DFT (PBEsol) gives ScMnCo4 [F-43m, #216] a magnetic moment of 9.04 μB per formula unit.